Computed values

At the r²SCAN with HSE06 band edges level, the W$_{3}$Pt/amorphous ZrO$_{2}$ interface (remark: a learned potential made the glass; doubtful) shows a hole injection barrier of 3.72 eV.

At the r²SCAN with HSE06 band edges level, the crystalline Nb$_{3}$HfC$_{4}$/amorphous HfSiO$_{4}$ interface, with 4.5 O/nm² at the interface (remark: a learned potential made the glass; doubtful) shows a hole injection barrier of 4.524 eV.

At the r²SCAN with hybrid band edges level, a 4H-SiC channel with an amorphous NbYO$_{4}$ dielectric (remark: a learned potential made the glass) shows a hole injection barrier of 2.583 eV.

At the r²SCAN with HSE06 band edges level, the crystalline Au$_{3}$Ta/amorphous ZrO$_{2}$ interface, with 2 O/nm² at the interface (remark: a learned potential made the glass; doubtful) shows a hole injection barrier of 3.401 eV.

At the r²SCAN with HSE06 band edges level, the Fe/amorphous SiO$_{2}$ interface (remark: a learned potential made the glass; doubtful) shows a hole injection barrier of 5.069 eV.

According to r²SCAN with HSE06 band edges, crystalline AlMo on amorphous ZrO2 with 2 O/nm² between them (remark: a learned potential made the glass; doubtful) has a hole injection barrier of 4.217 eV.

According to r²SCAN with HSE06 band edges, the AlSn/amorphous Al$_{2}$O$_{3}$ interface (remark: a learned potential made the glass; doubtful) has a hole injection barrier of 4.427 eV.

At the r²SCAN with HSE06 band edges level, the crystalline CuMo/amorphous HfSiO$_{4}$ interface, with 2 O/nm² at the interface (remark: a learned potential made the glass; doubtful) shows a hole injection barrier of 3.957 eV.

According to r²SCAN with HSE06 band edges, the crystalline Ru$_{3}$Ti/amorphous ZrO$_{2}$ interface, with 4.5 O/nm² at the interface (remark: a learned potential made the glass; doubtful) has a hole injection barrier of 3.642 eV.

At the r²SCAN with HSE06 band edges level, AlGaN$_{2}$ (0001) contacted by TiAl$_{3}$ (remark: this method failed its lab check) shows a hole injection barrier of 2.88 eV.

At the r²SCAN+rVV10 with HSE06 band edges level, monolayer BiOI on a HfN (100) electrode (remark: this method failed a lab check: a barrier's change between two contacts, against spectra) shows a hole injection barrier of 2.889 eV.

According to r²SCAN with HSE06 band edges, the crystalline MoTa/amorphous Al$_{2}$O$_{3}$ interface, with 2 O/nm² at the interface (remark: a learned potential made the glass; doubtful) has a hole injection barrier of 4.272 eV.

At the r²SCAN with HSE06 band edges level, the Co$_{3}$Ir/amorphous ZrO$_{2}$ interface (remark: a learned potential made the glass; doubtful) shows a hole injection barrier of 3.352 eV.

According to r²SCAN with hybrid band edges, a GaN channel with an amorphous B$_{0.9}$Be$_{0.1}$O$_{1.45}$ dielectric (remark: a learned potential made the glass) has a hole injection barrier of 2.207 eV.

According to r²SCAN with HSE06 band edges, the largely disordered Pb$_{3}$Ca/amorphous ZrO$_{2}$ interface (remark: a learned potential made the glass; doubtful) has a hole injection barrier of 4.261 eV.

According to r²SCAN with HSE06 band edges, crystalline Mo3TaC4 on amorphous HfO2 with 2 O/nm² between them (remark: a learned potential made the glass; doubtful) has a hole injection barrier of 3.765 eV.

At the r²SCAN with HSE06 band edges level, the crystalline MoWN$_{2}$/amorphous HfO$_{2}$ interface, with 7 O/nm² at the interface (remark: a learned potential made the glass; doubtful) shows a hole injection barrier of 2.667 eV.

According to r²SCAN with HSE06 band edges, the crystalline Ta$_{3}$MoN$_{4}$/amorphous Al$_{2}$O$_{3}$ interface, with 2 O/nm² at the interface (remark: a learned potential made the glass; doubtful) has a hole injection barrier of 2.788 eV.

According to r²SCAN+rVV10 with HSE06 band edges, sillenite Bi$_{12}$SiO$_{20}$ (110) with a hexagonal Ti$_{5}$Si$_{3}$ (10$\bar{1}$0) overlayer (remark: this method failed a lab check: a barrier's change between two metals on one substrate) has a hole injection barrier of 1.27 eV.

According to r²SCAN with HSE06 band edges, crystalline Mo3ZrC4 on amorphous ZrO2 with 7 O/nm² between them (remark: a learned potential made the glass; doubtful) has a hole injection barrier of 3.621 eV.

According to r²SCAN with HSE06 band edges, the Hf$_{3}$Sc/amorphous ZrO$_{2}$ interface (remark: a learned potential made the glass; doubtful) has a hole injection barrier of 4.27 eV.

According to r²SCAN with HSE06 band edges, the crystalline V$_{3}$TaN$_{4}$/amorphous ZrO$_{2}$ interface, with 2 O/nm² at the interface (remark: a learned potential made the glass; doubtful) has a hole injection barrier of 3.811 eV.

At the r²SCAN with HSE06 band edges level, InGaAs$_{2}$ (110) contacted by Cu (remark: this method failed a lab check: a barrier's change between two contacts on one III–V crystal; this method failed a lab check: a barrier's change between two nitrides or other such compounds on Si or Ge) shows a hole injection barrier of 0.55 eV.

According to r²SCAN with HSE06 band edges, NiPb on amorphous SiO2 (remark: a learned potential made the glass; doubtful) has a hole injection barrier of 5.249 eV.